DFT results

At the r²SCAN+rVV10 level, Ac₄SbSi₂O₈Br (P2₁/m) shows a shear modulus of 43 GPa and a Young's modulus of 112 GPa.